{"formula": "As1 In2 Sb1", "sg": "I4̄2d", "xc": "r2SCAN+rVV10", "shear modulus [GPa]": 25.1, "Young's modulus [GPa]": 64.9, "Poisson ratio": 0.29, "density [g/cm³]": 5.66, "hydrostatic bulk modulus [GPa]": 52.2, "universal anisotropy index": 0.65}
{"formula": "Bi1 La8 Se7", "sg": "Fm3̄m", "xc": "DFT-r2SCAN", "shear modulus [GPa]": 35, "Young's modulus [GPa]": 91}
{"formula": "rhombohedral CsGeBr3", "sg": "R3m", "xc": "r2SCAN+rVV10", "shear modulus [GPa]": 9.8, "Young's modulus [GPa]": 24.0, "Poisson ratio": 0.23, "density [g/cm³]": 4.24, "hydrostatic bulk modulus [GPa]": 14.4, "universal anisotropy index": 0.90}
{"formula": "Bi3Te2S", "sg": "P-3m1", "xc": "r2SCAN+rVV10", "shear modulus [GPa]": 18.6, "Young's modulus [GPa]": 47.1, "Poisson ratio": 0.27, "density [g/cm³]": 7.83, "hydrostatic bulk modulus [GPa]": 30.3, "universal anisotropy index": 2.3, "experiment": "density = 8.03 g/cm³ (sulphotsumoite, from X-ray cell)"}
{"formula": "graftonite Fe₃(PO₄)₂", "xc": "r2SCAN+U", "shear modulus [GPa]": 35.5, "Young's modulus [GPa]": 93.9, "Poisson ratio": 0.32, "density [g/cm³]": 3.92, "hydrostatic bulk modulus [GPa]": 85.9, "universal anisotropy index": 1.2, "experiment": "Fe3(PO4)2 (sarcopside, P21/c): density = 3.94 g/cm³ (calculated from X-ray cell)"}
{"formula": "Ga2 Rh4 Sc3", "sg": "P3̄m1", "xc": "DFT-r2SCAN", "shear modulus [GPa]": 64.3, "Young's modulus [GPa]": 168, "Poisson ratio": 0.30, "density [g/cm³]": 8.11, "hydrostatic bulk modulus [GPa]": 142, "universal anisotropy index": 0.23}
{"formula": "BaCaLa2Te4", "sg": "P2/m", "xc": "r2SCAN+rVV10", "shear modulus [GPa]": 24.8, "Young's modulus [GPa]": 63.2, "Poisson ratio": 0.28, "density [g/cm³]": 5.67, "hydrostatic bulk modulus [GPa]": 47.1, "universal anisotropy index": 2.6}
{"formula": "O1 Ti2 Zn1", "sg": "Cmcm", "xc": "DFT-r2SCAN", "shear modulus [GPa]": 85.8, "Young's modulus [GPa]": 218, "Poisson ratio": 0.27, "density [g/cm³]": 5.88, "hydrostatic bulk modulus [GPa]": 157, "universal anisotropy index": 0.41}
{"formula": "D023 HfAl₃", "sg": "I4/mmm", "xc": "DFT-r2SCAN", "shear modulus [GPa]": 90.4, "Young's modulus [GPa]": 215, "Poisson ratio": 0.19, "density [g/cm³]": 6.39, "hydrostatic bulk modulus [GPa]": 114, "universal anisotropy index": 0.08, "experiment": "density = 6.31 g/cm³ (X-ray)"}
{"formula": "Cu2MoS4", "sg": "P-42m", "xc": "r2SCAN+rVV10", "shear modulus [GPa]": 19.5, "Young's modulus [GPa]": 48.3, "Poisson ratio": 0.24, "density [g/cm³]": 3.93, "hydrostatic bulk modulus [GPa]": 23.5, "universal anisotropy index": 3.8}
{"formula": "Ge1 Mo1 Si1", "sg": "Pnma", "xc": "DFT-r2SCAN", "shear modulus [GPa]": 172, "Young's modulus [GPa]": 400}
{"formula": "Ge1 Ni1 Pr1", "sg": "Pnma", "xc": "DFT-r2SCAN", "shear modulus [GPa]": 38, "Young's modulus [GPa]": 97}
{"formula": "In3 Sn3 Y10", "sg": "P6̄2m", "xc": "DFT-r2SCAN", "shear modulus [GPa]": 44.3, "Young's modulus [GPa]": 107, "Poisson ratio": 0.21, "density [g/cm³]": 5.66, "hydrostatic bulk modulus [GPa]": 60.0, "universal anisotropy index": 0.15}
{"formula": "C₁₆H₃₈Br₂N₂O₂", "sg": "P1̄", "xc": "r2SCAN+rVV10", "shear modulus [GPa]": 4.9, "Young's modulus [GPa]": 13.1, "Poisson ratio": 0.34, "density [g/cm³]": 1.51, "hydrostatic bulk modulus [GPa]": 13.2, "universal anisotropy index": 5.3}
{"formula": "Mg1 Nb1 Sc1", "sg": "P4/nmm", "xc": "DFT-r2SCAN", "shear modulus [GPa]": 34.9, "Young's modulus [GPa]": 89.0, "Poisson ratio": 0.27, "density [g/cm³]": 4.14, "hydrostatic bulk modulus [GPa]": 63.4, "universal anisotropy index": 0.80}
{"formula": "Rh2 Si2 Sr1", "sg": "I4/mmm", "xc": "DFT-r2SCAN", "shear modulus [GPa]": 71.4, "Young's modulus [GPa]": 170, "Poisson ratio": 0.19, "density [g/cm³]": 6.46, "hydrostatic bulk modulus [GPa]": 78.1, "universal anisotropy index": 1.3}
{"formula": "Pd7Zn3", "sg": "C2/m", "xc": "DFT-r2SCAN", "shear modulus [GPa]": 44.7, "Young's modulus [GPa]": 123, "Poisson ratio": 0.38, "density [g/cm³]": 10.8, "hydrostatic bulk modulus [GPa]": 165, "universal anisotropy index": 1.1}
{"formula": "LaCoAuGe2", "sg": "I-4m2", "xc": "DFT-r2SCAN", "shear modulus [GPa]": 59.0, "Young's modulus [GPa]": 149, "Poisson ratio": 0.26, "density [g/cm³]": 9.30, "hydrostatic bulk modulus [GPa]": 103, "universal anisotropy index": 0.20}
{"formula": "Ca2 Ir3 Rh1 Sb4", "sg": "P4̄m2", "xc": "DFT-r2SCAN", "shear modulus [GPa]": 26.6, "Young's modulus [GPa]": 74.3, "Poisson ratio": 0.40, "density [g/cm³]": 9.68, "hydrostatic bulk modulus [GPa]": 119, "universal anisotropy index": 0.42}
{"formula": "Cr1 Mn1", "sg": "Pm3̄m", "xc": "DFT-r2SCAN", "shear modulus [GPa]": 60.8, "Young's modulus [GPa]": 147, "Poisson ratio": 0.21, "density [g/cm³]": 6.30, "hydrostatic bulk modulus [GPa]": 84.2, "universal anisotropy index": 1.4}
{"formula": "Al6 Nb1 W1", "sg": "P4/mmm", "xc": "DFT-r2SCAN", "shear modulus [GPa]": 98.9, "Young's modulus [GPa]": 242, "Poisson ratio": 0.22, "density [g/cm³]": 5.95, "hydrostatic bulk modulus [GPa]": 147, "universal anisotropy index": 0.88}
{"formula": "Y2GeSe", "sg": "I41/amd", "xc": "r2SCAN+rVV10", "shear modulus [GPa]": 52.1, "Young's modulus [GPa]": 127, "Poisson ratio": 0.22, "density [g/cm³]": 5.56, "hydrostatic bulk modulus [GPa]": 75.3, "universal anisotropy index": 0.70}
{"formula": "Ca3Mg", "sg": "P4/mmm", "xc": "DFT-r2SCAN", "shear modulus [GPa]": 11.2, "Young's modulus [GPa]": 28.6, "Poisson ratio": 0.28, "density [g/cm³]": 1.61, "hydrostatic bulk modulus [GPa]": 21.2, "universal anisotropy index": 4.2}
{"formula": "Cu1 F4 Pd1", "sg": "Pc", "xc": "DFT-r2SCAN", "shear modulus [GPa]": 23.9, "Young's modulus [GPa]": 65.3, "Poisson ratio": 0.37, "density [g/cm³]": 5.40, "hydrostatic bulk modulus [GPa]": 78.5, "universal anisotropy index": 1.7}